Task: estimate the PBEsol+DMFT result for Rh3Ga2S2 (space group R-3m).
Answer: largest long-lived d-shell local moment in the paramagnetic state 0.034 μ_B, largest instantaneous d-shell magnetic moment 1.207 μ_B and effective mass enhancement 1.077

Q: What does PBEsol+DMFT give for Ti$_2$Fe$_2$Ir$_4$CoNi$_3$Ga$_4$ (space group Fmm2)?
A: The largest long-lived d-shell local moment in the paramagnetic state is 2.350 μ_B and the largest instantaneous d-shell magnetic moment is 2.613 μ_B.

Task: estimate the PBEsol+DMFT result for TiMn$_2$O$_6$ (space group P$\bar{3}$1m) (remark: not the ground state).
Answer: largest long-lived d-shell local moment in the paramagnetic state 2.895 μ_B and largest instantaneous d-shell magnetic moment 3.104 μ_B

Q: What does PBEsol+DMFT give for VSTe (space group I212121) (on the lattice of SnSTe)?
A: The largest long-lived d-shell local moment in the paramagnetic state is 1.097 μ_B, the largest instantaneous d-shell magnetic moment is 2.026 μ_B and the effective mass enhancement is 2.206.

Q: What does PBEsol+DMFT give for the point defect Zr$_{Bi}$ in NiPtBi$_2$O$_8$ (space group P2/m) (1/4 substitution)?
A: The largest long-lived d-shell local moment in the paramagnetic state is 1.525 μ_B and the largest instantaneous d-shell magnetic moment is 1.699 μ_B.